Computed values

crystal; symmetry; theory; result
orthorhombic Mo2RuSi; Immm; r²SCAN; "E above hull 90 meV atom⁻¹; cohesive energy E_c 5.82 eV/atom; density of states at the Fermi energy 0.52 per eV per atom; unrenormalized Sommerfeld coefficient γ_0 4.92 mJ/(mol K²); calculated density 9.49 g cm⁻³"
monoclinic Sc6Ag3Zn; P21/m; r²SCAN; "E above hull 51 meV atom⁻¹; cohesive energy E_c 3.63 eV/atom; density of states at the Fermi energy 0.79 per eV per atom; unrenormalized Sommerfeld coefficient γ_0 18.6 mJ/(mol K²); calculated density 5.34 g cm⁻³"
orthorhombic LiIrPt2; Cmmm; r²SCAN; "E above hull 0.0 meV atom⁻¹; cohesive energy E_c 5.42 eV/atom; density of states at the Fermi energy 0.50 per eV per atom; unrenormalized Sommerfeld coefficient γ_0 4.72 mJ/(mol K²); calculated density 17.42 g cm⁻³; formation enthalpy with spin-orbit coupling -0.398 eV/atom"
GaSn4Te5; Immm; r2SCAN+rVV10; "E above hull 55 meV atom⁻¹; cohesive energy E_c 3.20 eV/atom; density of states at the Fermi energy 0.34 per eV per atom; unrenormalized Sommerfeld coefficient γ_0 8.1 mJ/(mol K²); calculated density 6.49 g cm⁻³; formation enthalpy with spin-orbit coupling -0.245 eV/atom"
orthorhombic TiPt2; Immm; r²SCAN; "E above hull 43 meV atom⁻¹; cohesive energy E_c 6.29 eV/atom; density of states at the Fermi energy 0.57 per eV per atom; unrenormalized Sommerfeld coefficient γ_0 4.02 mJ/(mol K²); calculated density 15.9 g cm⁻³; formation enthalpy with spin-orbit coupling -0.922 eV/atom"
triclinic Ti2Ta; P-1; r²SCAN; "E above hull 71 meV atom⁻¹; cohesive energy E_c 5.71 eV/atom; density of states at the Fermi energy 1.21 per eV per atom; unrenormalized Sommerfeld coefficient γ_0 8.55 mJ/(mol K²); calculated density 8.70 g cm⁻³; formation enthalpy with spin-orbit coupling 0.064 eV/atom"
hexagonal ScCu2Al3; P6/mmm; r²SCAN; "E above hull 51 meV atom⁻¹; cohesive energy E_c 4.14 eV/atom; density of states at the Fermi energy 0.26 per eV per atom; unrenormalized Sommerfeld coefficient γ_0 3.72 mJ/(mol K²); calculated density 4.50 g cm⁻³"
cubic Na2ZrOsO6; Fm-3m; r²SCAN; "E above hull 36 meV atom⁻¹; cohesive energy E_c 5.46 eV/atom; density of states at the Fermi energy 0.30 per eV per atom; unrenormalized Sommerfeld coefficient γ_0 7.0 mJ/(mol K²); calculated density 5.66 g cm⁻³; formation enthalpy with spin-orbit coupling -2.163 eV/atom"
monoclinic La4NiGa; C2/c; r²SCAN; "E above hull 47 meV atom⁻¹; cohesive energy E_c 4.18 eV/atom; density of states at the Fermi energy 0.83 per eV per atom; unrenormalized Sommerfeld coefficient γ_0 11.82 mJ/(mol K²); calculated density 6.45 g cm⁻³"
orthorhombic YRhAl; Pnma; r²SCAN; "E above hull 0.0 meV atom⁻¹; cohesive energy E_c 5.34 eV/atom; density of states at the Fermi energy 0.55 per eV per atom; unrenormalized Sommerfeld coefficient γ_0 3.90 mJ/(mol K²); calculated density 6.35 g cm⁻³"
monoclinic Na2CrSe3; C2/m; r²SCAN; "E above hull 100 meV atom⁻¹; cohesive energy E_c 3.17 eV/atom; density of states at the Fermi energy 0.32 per eV per atom; unrenormalized Sommerfeld coefficient γ_0 4.56 mJ/(mol K²); calculated density 4.24 g cm⁻³"
hexagonal Sc3CuIn3Si2; P-62m; r²SCAN; "E above hull 138 meV atom⁻¹; cohesive energy E_c 4.08 eV/atom; density of states at the Fermi energy 0.47 per eV per atom; unrenormalized Sommerfeld coefficient γ_0 9.99 mJ/(mol K²); calculated density 5.77 g cm⁻³"
tetragonal DyFe2Si2; I4/mmm; r²SCAN; "E above hull 0.0 meV atom⁻¹; density of states at the Fermi energy 0.27 per eV per atom; unrenormalized Sommerfeld coefficient γ_0 3.20 mJ/(mol K²); calculated density 7.07 g cm⁻³; M_tot (excl. 4f) 5.01 μB per formula unit"
cubic ScZrFeNi; F-43m; r²SCAN; "E above hull 128 meV atom⁻¹; cohesive energy E_c 4.96 eV/atom; density of states at the Fermi energy 0.47 per eV per atom; unrenormalized Sommerfeld coefficient γ_0 4.40 mJ/(mol K²); calculated density 6.50 g cm⁻³"
tetragonal ZrNiPd2; P4/mmm; r²SCAN; "E above hull 71 meV atom⁻¹; cohesive energy E_c 5.28 eV/atom; density of states at the Fermi energy 0.24 per eV per atom; unrenormalized Sommerfeld coefficient γ_0 2.28 mJ/(mol K²); calculated density 10.04 g cm⁻³"
monoclinic SrPb2IrO6; P21/c; r²SCAN; "E above hull 51 meV atom⁻¹; cohesive energy E_c 4.64 eV/atom; density of states at the Fermi energy 0.04 per eV per atom; unrenormalized Sommerfeld coefficient γ_0 1.0 mJ/(mol K²); calculated density 8.75 g cm⁻³; formation enthalpy with spin-orbit coupling -1.436 eV/atom"